Q: What does r2SCAN give for BiAl₂Y₆ (space group Immm)?
A: The Bi 6p orbital occupancy per atom is 3.7 and the normalized first moment of the occupied Bi 6p projected density of states about EF is -3.04 eV.

Task: estimate the r²SCAN+rVV10 result for C36H34N4O4 (space group P-1).
Answer: N 2p orbital occupancy per atom 3.6 and normalized first moment of the occupied N 2p projected density of states about the VBM -6.28 eV

Task: estimate the r2SCAN result for Zn₄Ca₅ (space group C2/m).
Answer: Zn 3d orbital occupancy per atom 10 and normalized first moment of the occupied Zn 3d projected density of states about EF -7.31 eV

Q: What does r2SCAN give for Y₁₀Si₃Sb₃ (space group P-62m)?
A: The Sb 5p orbital occupancy per atom is 3.7 and the normalized first moment of the occupied Sb 5p projected density of states about EF is -3.34 eV.

Q: What does r²SCAN+rVV10 give for C₁₆H₂₀O₂P₂ (space group P2₁/c)?
A: The O 2p orbital occupancy per atom is 4.0 and the normalized first moment of the occupied O 2p projected density of states about the VBM is -6.06 eV.

Q: What does r2SCAN give for AlInMg₅ (space group P4/mmm)?
A: The In 5s orbital occupancy per atom is 1.7, the normalized first moment of the occupied In 5s projected density of states about EF is -5.43 eV, the In 5p orbital occupancy per atom is 3.3, the normalized first moment of the occupied In 5p projected density of states about EF is -2.66 eV, the Al 3p orbital occupancy per atom is 3.6 and the normalized first moment of the occupied Al 3p projected density of states about EF is -2.19 eV.

Task: estimate the r2SCAN result for Hf6As2S (space group C2/m).
Answer: S 3p orbital occupancy per atom 4.4 and normalized first moment of the occupied S 3p projected density of states about EF -6.49 eV

Task: estimate the r²SCAN+rVV10 result for cubic antiperovskite SnSr₃O.
Answer: Sn 5s orbital occupancy per atom 1.7, normalized first moment of the occupied Sn 5s projected density of states about EF -6.89 eV, Sn 5p orbital occupancy per atom 4.5, normalized first moment of the occupied Sn 5p projected density of states about EF -1.50 eV, O 2p orbital occupancy per atom 5.4 and normalized first moment of the occupied O 2p projected density of states about EF -4.50 eV

Q: What does r²SCAN+rVV10 give for ScGeTe₃ (space group P2₁/m)?
A: The Sc 3d orbital occupancy per atom is 1.7, the normalized first moment of the occupied Sc 3d projected density of states about EF is -1.88 eV, the Ge 4s orbital occupancy per atom is 1.7, the normalized first moment of the occupied Ge 4s projected density of states about EF is -7.59 eV, the Ge 4p orbital occupancy per atom is 2.2 and the Te 5s orbital occupancy per atom is 1.8.

Q: What does r²SCAN+U give for PuCs₂O₂Br₄ (space group P2₁/c)?
A: The O 2p orbital occupancy per atom is 4.1, the normalized first moment of the occupied O 2p projected density of states about the VBM is -3.74 eV, the Br 4p orbital occupancy per atom is 5.5 and the normalized first moment of the occupied Br 4p projected density of states about the VBM is -0.81 eV.

Q: What does r²SCAN+U+rVV10 give for VFr₂Br₆ (space group I4/mmm)?
A: The V 3d orbital occupancy per atom is 3.4, the normalized first moment of the occupied V 3d projected density of states about the VBM is -2.28 eV, the Br 4p orbital occupancy per atom is 5.5 and the normalized first moment of the occupied Br 4p projected density of states about the VBM is -1.45 eV.

Task: estimate the r2SCAN result for VPu₂Tl₃S₆ (space group C2/m).
Answer: V 3d orbital occupancy per atom 3.6, normalized first moment of the occupied V 3d projected density of states about EF -1.74 eV, S 3p orbital occupancy per atom 4.6 and normalized first moment of the occupied S 3p projected density of states about EF -3.06 eV